Computed values

MACE-MPA-0 (machine-learned potential) gives tin lead germanide (Sn2Pb3Ge5) (I-4m2) a cell volume (Z = 2) of 613.3 Å³.

r2SCAN+D4 predicts that K2MgBrClI2 (Immm) has a cell volume (14 atoms) of 466.6 Å³ and a volume per atom of 33.33 Å³.

r2SCAN predicts that TiRuRhIn intermetallic (F-43m) has a cell volume of 246.9 Å³ and a number of formula units Z of 4.

PET-OMat-S (machine-learned potential) predicts that MgHg2S2Se (Cmc21) has a cell volume of 644.1 Å³ and a number of formula units Z of 4.

r2SCAN predicts that alpha-Bi2Se3 has a cell volume (hexagonal axes) of 454.8 Å³, a number of formula units Z of 3 and a volume per atom of 30.32 Å³.

r2SCAN gives trigonal Mg3Bi2 a cell volume of 138.9 Å³ and a number of atoms in the cell of 5.

r2SCAN+rVV10 gives BaCaZn intermetallic (P4/nmm) a cell volume (6 atoms) of 212.1 Å³ and a volume per atom of 35.35 Å³.

PBE gives W2MoTaN4 (P3m1) a cell volume (8 atoms) of 82.29 Å³.

PBEsol gives CaCN2 (R-3m) a cell volume (hexagonal axes, Z = 3) of 171.1 Å³.

PET-OMat-S (machine-learned potential) gives HfNb3Pt4Si4 (Pm) a cell volume of 187.1 Å³ and a number of formula units Z of 1.

rigid-ion Morse (force field) gives CaSrTi2O6 (P4mm) (remark: doubtful) a cell volume (10 atoms) of 117.3 Å³ and a volume per atom of 11.73 Å³.

r2SCAN predicts that NaMg4PAs2 (P4/mmm) has a cell volume (Z = 1) of 188.0 Å³.

rev-vdW-DF2 predicts that B3PAs2 (Imm2) has a cell volume (12 atoms) of 158.4 Å³.

GFN1-xTB (tight binding) predicts that Ga3AlAs3Sb (Pmm2) has a cell volume of 196.7 Å³ and a number of formula units Z of 1.

PET-OMat-S (machine-learned potential) gives sodium indium cobalt oxide (Na3InCo2O6) (C2/m) a cell volume of 258.2 Å³, a number of formula units Z of 2 and a volume per atom of 10.76 Å³.

r2SCAN predicts that MnAgZn2 (P4/mmm) has a cell volume of 59.92 Å³, a number of formula units Z of 1 and a volume per atom of 14.98 Å³.

MACE-MPA-0 (machine-learned potential) predicts that Ba2Cu2HfSe3S2 (C2/m) has a cell volume (Z = 2) of 493.7 Å³ and a volume per atom of 24.68 Å³.

MACE-MPA-0 (machine-learned potential) predicts that Au6Cu7 intermetallic (R-3m) has a cell volume (hexagonal axes) of 577.5 Å³, a number of atoms in the cell of 39 and a volume per atom of 14.81 Å³.

r2SCAN predicts that NbVAg8 intermetallic (Cmmm) has a cell volume (20 atoms) of 337.0 Å³.

PBEsol gives YZrCu2Sn2 intermetallic (P-6m2) a cell volume (Z = 1) of 118.2 Å³.

r2SCAN predicts that sodium tin selenide (Na2SnSe3) (P21/c) has a cell volume of 679.0 Å³, a number of formula units Z of 4 and a volume per atom of 28.29 Å³.

SevenNet-l3i5 (machine-learned potential) gives Sr2Mg2ZnAu3In4 (Cm) a cell volume (24 atoms) of 587.1 Å³.

WC predicts that CdMg2S2Se (Cm) has a cell volume of 298.1 Å³ and a number of formula units Z of 2.

r2SCAN+U predicts that cesium iron fluoride (CsFeF4) (P4/mmm) has a cell volume of 102.1 Å³, a number of formula units Z of 1 and a volume per atom of 17.01 Å³.

PBEsol gives ZrAgZn intermetallic (P-6m2) a cell volume of 51.56 Å³ and a number of atoms in the cell of 3.

MACE-MPA-0 (machine-learned potential) gives strontium cadmium bismuth antimonide (Sr4Cd2Bi3Sb) (Cm) a cell volume (20 atoms) of 697.3 Å³ and a volume per atom of 34.86 Å³.

SOGGA predicts that CsScCdS3 (Cmcm) has a cell volume (24 atoms) of 610.4 Å³.

r2SCAN predicts that PtZnSb (F-43m) has a cell volume of 237.5 Å³ and a number of atoms in the cell of 12.

r2SCAN+U predicts that Fe3Te3O9(TeO3) (P21/c) has a cell volume of 1027 Å³ and a number of formula units Z of 4.

PBE predicts that Sc2Ga2SiO8 (C2/m) has a cell volume of 309.5 Å³ and a number of atoms in the cell of 26.

HSE06 gives A15 V3Al a cell volume (8 atoms) of 107.5 Å³ and a volume per atom of 13.43 Å³.

MACE-MPA-0 (machine-learned potential) gives TiGeO4 (I-4) a cell volume of 248.8 Å³ and a number of formula units Z of 2.